HSE06 gives a Mg dopant on an Al site in sillimanite (Al2O5Si) (Pnma) (4a position with (x, y, z) = (0, 0, 0)) (remark: further charges may be stable) an E(0/-1) - E_VBM of 1.08 eV and an E_CBM - E(0/-1) of 5.99 eV. r2SCAN predicts that Na5IrO6 (C2/m) has a μ_Ir of 0.79 Bohr magnetons. r2SCAN+SOC gives CuRuTi4 (P4/mmm) an atomic volume of 15.3 Å3/atom. r2SCAN predicts that Sb-121 Mossbauer data on Ba4RhSb (C2/c) has a δ(Sb) relative to InSb of 0.93 mm/s. r2SCAN gives Ba2GaPtRh (P4/nmm) a worst-axis ρ_0λ of 69.2 ×10⁻¹⁶ Ω m². r2SCAN gives CaGa6Sc5 (C2/m) a ΔE_f of -0.59 eV/atom. r2SCAN+rVV10 predicts that C28H40O2 (P-1) has a ΔE_f of -0.14 eV/atom. r2SCAN predicts that Mg8Pd2Pt (Immm) has an elastic constant C44 of 50.3 GPa, an elastic constant C55 of 45.1 GPa and an elastic constant C66 of 43.3 GPa.